Simulation summary

Formula & Symmetry & Theory & Result \\
\hline
MnAl2O4 spinel & Fd-3m & r2SCAN+U & rms displacement along one axis at 298 K (Mn) 0.067 Å; rms displacement along one axis at 298 K (Al) 0.060 Å; rms displacement along one axis at 298 K (O) 0.066 Å \\
V3Sb2 & C2/m & DFT (r2SCAN) & rms displacement along one axis at 298 K (V) 0.073 Å; rms displacement along one axis at 298 K (Sb) 0.075 Å \\
CaCu3O4 & Pm-3n & DFT (r2SCAN) & rms displacement along one axis at 298 K (Ca) 0.068 Å; rms displacement along one axis at 298 K (Cu) 0.067 Å; rms displacement along one axis at 298 K (O) 0.074 Å \\
NiIr2 & Immm & DFT (r2SCAN) & rms displacement along one axis at 298 K (Ni) 0.064 Å; rms displacement along one axis at 298 K (Ir) 0.051 Å \\
yellow-phase CsSnI3 & Pnma & r2SCAN+rVV10 & rms displacement along one axis at 298 K (Cs) 0.175 Å; rms displacement along one axis at 298 K (Sn) 0.160 Å; rms displacement along one axis at 298 K (I) 0.167 Å \\
MgBeSi2P4 & I-4 & DFT (r2SCAN) & rms displacement along one axis at 298 K (Mg) 0.096 Å; rms displacement along one axis at 298 K (Be) 0.095 Å; rms displacement along one axis at 298 K (Si) 0.077 Å; rms displacement along one axis at 298 K (P) 0.080 Å \\
Sr2CaTe3 & P-3m1 & r2SCAN+rVV10 & rms displacement along one axis at 298 K (Sr) 0.106 Å; rms displacement along one axis at 298 K (Ca) 0.111 Å; rms displacement along one axis at 298 K (Te) 0.103 Å \\
α-UO2(OH)2 & - & r2SCAN+rVV10 & rms displacement along one axis at 298 K (U) 0.074 Å; rms displacement along one axis at 298 K (O) 0.104 Å; rms displacement along one axis at 298 K (H) 0.149 Å \\
CdZn4Se4S & Imm2 & DFT (r2SCAN) & rms displacement along one axis at 298 K (Cd) 0.123 Å; rms displacement along one axis at 298 K (Zn) 0.114 Å; rms displacement along one axis at 298 K (Se) 0.099 Å; rms displacement along one axis at 298 K (S) 0.104 Å \\
Sc4TiN5 & I4/mmm & DFT (r2SCAN) & rms displacement along one axis at 298 K (Sc) 0.053 Å; rms displacement along one axis at 298 K (Ti) 0.067 Å; rms displacement along one axis at 298 K (N) 0.060 Å \\
GaGeTe & R-3m & r2SCAN+rVV10 & rms displacement along one axis at 298 K (Ga) 0.118 Å; rms displacement along one axis at 298 K (Ge) 0.111 Å; rms displacement along one axis at 298 K (Te) 0.115 Å \\
K2Mg(H2P2O7)2·2H2O & P-1 & DFT (r2SCAN) & rms displacement along one axis at 298 K (K) 0.170 Å; rms displacement along one axis at 298 K (Mg) 0.111 Å; rms displacement along one axis at 298 K (H) 0.173 Å; rms displacement along one axis at 298 K (P) 0.109 Å; rms displacement along one axis at 298 K (O) 0.138 Å \\
Mg2Mn(PO4)2 & P21/c & r2SCAN+U & rms displacement along one axis at 298 K (Mg) 0.085 Å; rms displacement along one axis at 298 K (Mn) 0.085 Å; rms displacement along one axis at 298 K (P) 0.072 Å; rms displacement along one axis at 298 K (O) 0.093 Å \\
Lu2Se3 & Fddd & r2SCAN+rVV10 & rms displacement along one axis at 298 K (Lu) 0.089 Å; rms displacement along one axis at 298 K (Se) 0.089 Å \\
Na2YbGeO4 & I-42m & DFT (r2SCAN) & rms displacement along one axis at 298 K (Na) 0.111 Å; rms displacement along one axis at 298 K (Yb) 0.094 Å; rms displacement along one axis at 298 K (Ge) 0.079 Å; rms displacement along one axis at 298 K (O) 0.102 Å \\
PtSnS & Pca21 & DFT (r2SCAN) & rms displacement along one axis at 298 K (Pt) 0.063 Å; rms displacement along one axis at 298 K (Sn) 0.068 Å; rms displacement along one axis at 298 K (S) 0.070 Å \\
Mg3WN3 & Cmcm & DFT (r2SCAN) & rms displacement along one axis at 298 K (Mg) 0.071 Å; rms displacement along one axis at 298 K (W) 0.057 Å; rms displacement along one axis at 298 K (N) 0.066 Å \\
Sr3LaNb3O12 & R3 & DFT (r2SCAN) & rms displacement along one axis at 298 K (Sr) 0.092 Å; rms displacement along one axis at 298 K (La) 0.080 Å; rms displacement along one axis at 298 K (Nb) 0.062 Å; rms displacement along one axis at 298 K (O) 0.099 Å \\
Ba2AlTaO6 & R-3m & DFT (r2SCAN) & rms displacement along one axis at 298 K (Ba) 0.079 Å; rms displacement along one axis at 298 K (Al) 0.066 Å; rms displacement along one axis at 298 K (Ta) 0.057 Å; rms displacement along one axis at 298 K (O) 0.079 Å \\
Gd(SO4)F & Pnma & DFT (r2SCAN) & rms displacement along one axis at 298 K (Gd) 0.073 Å; rms displacement along one axis at 298 K (S) 0.079 Å; rms displacement along one axis at 298 K (O) 0.116 Å; rms displacement along one axis at 298 K (F) 0.136 Å \\
Ag2CO3 & P21/m & DFT (r2SCAN) & rms displacement along one axis at 298 K (Ag) 0.149 Å; rms displacement along one axis at 298 K (C) 0.112 Å; rms displacement along one axis at 298 K (O) 0.134 Å \\
NiTi2O5 & Cmcm & r2SCAN+U & rms displacement along one axis at 298 K (Ni) 0.070 Å; rms displacement along one axis at 298 K (Ti) 0.064 Å; rms displacement along one axis at 298 K (O) 0.079 Å \\
LaCoGe & P4/nmm & DFT (r2SCAN) & rms displacement along one axis at 298 K (La) 0.084 Å; rms displacement along one axis at 298 K (Co) 0.088 Å; rms displacement along one axis at 298 K (Ge) 0.084 Å \\
tetragonal spinel LiZnNbO4 & - & DFT (r2SCAN) & rms displacement along one axis at 298 K (Li) 0.125 Å; rms displacement along one axis at 298 K (Zn) 0.082 Å; rms displacement along one axis at 298 K (Nb) 0.070 Å; rms displacement along one axis at 298 K (O) 0.084 Å \\
LaRh2Si2 & I4/mmm & DFT (r2SCAN) & rms displacement along one axis at 298 K (La) 0.072 Å; rms displacement along one axis at 298 K (Rh) 0.063 Å; rms displacement along one axis at 298 K (Si) 0.074 Å \\
NiB & Pnma & DFT (r2SCAN) & rms displacement along one axis at 298 K (Ni) 0.065 Å; rms displacement along one axis at 298 K (B) 0.067 Å \\
fischesserite Ag3AuSe2 & - & DFT (r2SCAN) & rms displacement along one axis at 298 K (Ag) 0.156 Å; rms displacement along one axis at 298 K (Au) 0.147 Å; rms displacement along one axis at 298 K (Se) 0.139 Å \\
AgPb4O4Cl & P4/n & r2SCAN+rVV10 & rms displacement along one axis at 298 K (Ag) 0.138 Å; rms displacement along one axis at 298 K (Pb) 0.119 Å; rms displacement along one axis at 298 K (O) 0.138 Å; rms displacement along one axis at 298 K (Cl) 0.141 Å \\
Na2TeBr6 & R-3 & r2SCAN+rVV10 & rms displacement along one axis at 298 K (Na) 0.199 Å; rms displacement along one axis at 298 K (Te) 0.141 Å; rms displacement along one axis at 298 K (Br) 0.172 Å \\
Mn2TiTe6 & C2/m & r2SCAN+rVV10 & rms displacement along one axis at 298 K (Mn) 0.120 Å; rms displacement along one axis at 298 K (Ti) 0.149 Å; rms displacement along one axis at 298 K (Te) 0.124 Å \\
SmMoO4F & P21/c & DFT (r2SCAN) & rms displacement along one axis at 298 K (Sm) 0.078 Å; rms displacement along one axis at 298 K (Mo) 0.081 Å; rms displacement along one axis at 298 K (O) 0.109 Å; rms displacement along one axis at 298 K (F) 0.118 Å \\
inverse spinel CuCo2O4 & Imma & r2SCAN+U & rms displacement along one axis at 298 K (Cu) 0.059 Å; rms displacement along one axis at 298 K (Co) 0.060 Å; rms displacement along one axis at 298 K (O) 0.067 Å \\